DFT results

| compound | symmetry | case | theory | remark | result |
|---|---|---|---|---|---|
| C₁₇H₁₃BrClNO | P-1 | - | HSE06 hybrid DFT | - | computed band gap 3.53 eV |
| Sn₂Sb₂Te₅ | P-3m1 | - | r2SCAN+rVV10 | - | Fermi-level density of states g(E_F) in the presence of SOC 0.003 per eV per atom |
| Pd₂AlSn₄ | R-3m | - | r2SCAN meta-GGA | - | palladium electric field gradient (V_zz) 0.25 ×10²¹ V/m²; EFG asymmetry (Pd) 0.00; absolute value of the nuclear quadrupole coupling constant of palladium 3.98 MHz; highest-frequency Pd NQR line 1.19 MHz; aluminum electric field gradient (V_zz) -3.29 ×10²¹ V/m²; EFG asymmetry (Al) 0.00 |
| Fe5Ir | P4/mmm | (110) surface, 7.9 Å film | optB88-vdW | - | work function 4.73 eV |
| BaAuSn | Imm2 | - | r2SCAN+rVV10 | - | density ρ 8.74 g cm⁻³; energy relative to competing phases -39 meV atom⁻¹; E_coh 3.98 eV/atom; D(E_F) 0.27 per eV per atom |
| CoRu₂Sb | P4/mmm | - | v2-sregTM | not the ground state | N(E) within ~0.4 eV of E_F 1.010 states/eV per atom; spin polarisation near the Fermi level -18.07 %; largest atomic spin magnetic moment 1.920 μB |
| Li₂BaAu₃ | Cmcm | (110) slab | r2SCAN+rVV10 | - | work function 3.05 eV |
| TlCuMnCl5 | C2/c | - | r2SCAN+U+rVV10 | - | manganese electric field gradient (V_zz) -2.90 ×10²¹ V/m²; EFG asymmetry (Mn) 0.64; absolute value of the nuclear quadrupole coupling constant of manganese 23.1 MHz; highest-frequency Mn NQR line 6.50 MHz |